DFT results

1. Si2N2O in Cmc21, +2.4% shear strain between [100] and [001]: DFT-HSE06 ⟨dNN⟩ 1.661 Å, shortest O–X distance (X in the first shell) 1.622 Å, distance from O to its farthest first-shell neighbor 1.623 Å
2. cubic Bi2C3O9 in #199: DFT-HSE06 optical permittivity ε_opt 3.21, index of refraction 1.79, Δn 0.000, sub-bandgap reflectance 0.081, αe 21.2 Å³ per formula unit